Q: What does DFT (r2SCAN) give for AuCrY2C (P4/mmm, No. 123)?
A: The cell volume V is 96.50 Å³, the number of formula units Z is 1 and the volume per atom is 19.30 Å³.

Task: estimate the DFT (PBE) result for SrSnO3 (strontium stannate) (Imma, No. 74).
Answer: unit-cell volume (Z = 4) 273.8 Å³

Task: estimate the r²SCAN0 result for PbVO5SeF (Pbca, No. 61).
Answer: volume of the conventional unit cell (72 atoms) 1032 Å³

Task: estimate the DFT (r2SCAN) result for GaMnY (Amm2, No. 38).
Answer: cell volume V 619.5 Å³ and number of atoms in the cell 30

Task: estimate the SevenNet-l3i5 (machine-learned potential) result for GeSn4S5 (I4/mmm, No. 139).
Answer: unit cell volume 482.6 Å³, number of formula units Z 2 and volume per atom 24.13 Å³

Q: What does DFT (r2SCAN) give for BiGa2Co4Nb4Sb (I-4, No. 82)?
A: The cell volume is 399.4 Å³ and the number of formula units Z is 2.

Q: What does DFT (PBEsol) give for IrGe (P6_3/mmc, No. 194)?
A: The unit cell volume is 64.16 Å³ and the number of atoms in the cell is 4.

Q: What does DFT (PBE) give for ordered Ba0.5Ca0.5MgO2 (P4/mmm, No. 123)?
A: The unit cell volume (8 atoms) is 116.9 Å³.

Q: What does GFN1-xTB (tight binding) give for Rh (Fm-3m)?
A: The cell volume V is 56.99 Å³ and the number of atoms in the cell is 4.

Q: What does DFT (r2SCAN) give for Ru5Nb2TiGe2 (R-3m, No. 166)?
A: The volume of the unit cell (hexagonal axes, Z = 3) is 434.7 Å³.

Q: What does HSE06+D3(BJ) give for Te4Sb3AsI4 (Cm, No. 8)?
A: The cell volume V (Z = 2) is 798.0 Å³.

Q: What does DFT (r2SCAN) give for hexagonal close-packed aluminum?
A: The conventional cell volume (2 atoms) is 32.06 Å³.

Task: estimate the DFT (PBE) result for Sn3Si5 (C2/c).
Answer: unit cell volume 822.9 Å³ and number of formula units Z 4

Task: estimate the HSE12s result for NiPdGe (P4/nmm, No. 129).
Answer: unit-cell volume 79.63 Å³, number of formula units Z 2 and volume per atom 13.27 Å³

Task: estimate the r²SCAN+U+rVV10 result for CoRb2Cl6 (Fm-3m, No. 225).
Answer: cell volume (Z = 4) 902.9 Å³ and volume per atom 25.08 Å³

Task: estimate the TM result for Al3CuNi2 (P-3m1, No. 164).
Answer: unit cell volume (6 atoms) 71.82 Å³

Task: estimate the DFT (r2SCAN) result for ZnHgMg2SeTe3 (Cm, No. 8).
Answer: conventional cell volume 498.1 Å³ and number of formula units Z 2

Task: estimate the DFT (PBEsol) result for SrGeS2 (R-3m, No. 166).
Answer: volume of the unit cell (hexagonal axes) 276.8 Å³, number of atoms in the cell 12 and volume per atom 23.07 Å³

Task: estimate the DFT (r2SCAN) result for CdAs2 (cadmium diarsenide) (I4_122, No. 98).
Answer: unit-cell volume (12 atoms) 305.5 Å³

Task: estimate the N12 result for PbRb2Cl4 (C2/m, No. 12) (remark: doubtful: it relaxed to a cell whose proportions differ from the given one's by over 8%).
Answer: volume of the unit cell (Z = 2) 479.1 Å³ and volume per atom 34.22 Å³

Task: estimate the DFT (r2SCAN) result for ordered Mg0.25Hg0.25Zn0.5S (R3m, No. 160).
Answer: volume of the unit cell (hexagonal axes) 524.1 Å³, number of atoms in the cell 24 and volume per atom 21.84 Å³

Q: What does r²SCAN+rVV10 give for K2AuSbCl6 (P1)?
A: The volume of the conventional unit cell (10 atoms) is 297.4 Å³.

Q: What does DFT (r2SCAN) give for BaSi2 (barium disilicide) (P6/mmm, No. 191)?
A: The cell volume V (Z = 1) is 76.13 Å³.

Task: estimate the MACE-MPA-0 (machine-learned potential) result for SnCdK2S4 (C2, No. 5).
Answer: cell volume V 478.2 Å³ and number of atoms in the cell 16

Q: What does DFT (r2SCAN) give for In3Se4 (Fd-3m, No. 227)?
A: The cell volume is 1552 Å³ and the number of atoms in the cell is 56.

Q: What does DFT (r2SCAN) give for ZnCdS2 (I-42d, No. 122)?
A: The unit cell volume is 356.2 Å³ and the number of formula units Z is 4.

Task: estimate the DFT (PBE) result for FeAs2 (Pnnm).
Answer: unit cell volume (Z = 2) 91.68 Å³ and volume per atom 15.28 Å³

Q: What does PBEsol+U give for SnOS (P4/nmm, No. 129)?
A: The unit cell volume is 93.34 Å³ and the number of atoms in the cell is 6.

Task: estimate the PBE+U result for In8Ag4Eu (Fmmm, No. 69).
Answer: unit cell volume (52 atoms) 1239 Å³

Task: estimate the hybrid DFT (HSE06) result for Zn2HgPI3 (Pm).
Answer: cell volume 239.2 Å³ and number of atoms in the cell 7

Task: estimate the DFT (r2SCAN) result for Ba3Na3P2Sb (P-62m, No. 189).
Answer: cell volume V (9 atoms) 274.3 Å³

Q: What does DFT (PBEsol) give for HAlO2 (Pmn21)?
A: The unit cell volume (Z = 2) is 55.92 Å³ and the volume per atom is 6.990 Å³.